formula & symmetry & theory & E_hull [meV/atom] & cohesive energy E_c [eV atom⁻¹] & density of states at the Fermi level [per eV per atom] & band value of the electronic specific heat coefficient [mJ/(mol K²)] & crystallographic density D_x [g/cc] & formation energy with SOC [eV atom⁻¹] \\
\hline
triclinic MnNi4Pt7 & P-1, No. 2 & r2SCAN & 67 & 5.33 & 0.89 & 25.3 & 16.54 & -0.184 \\